RbLi2AcSb2 [P-3m1]; r2SCAN+rVV10; mean electron effective mass 0.69 electron masses